[DFT-r2SCAN] ScRhO₃ (Pnma): cell volume V (Z = 4) = 207.4 Å³, volume per atom = 10.37 Å³
[r2SCAN+rVV10] CaHgUBr6 (P-31c): cell volume V (18 atoms) = 737.1 Å³, volume per atom = 40.95 Å³
[vdW-DF3-opt1] WMo₂Te₆ (P6̄m2): cell volume V (9 atoms) = 235.7 Å³
[DFT (LDA)] Ta2Nb (I4/mmm): cell volume V (Z = 2) = 103.0 Å³, volume per atom = 17.17 Å³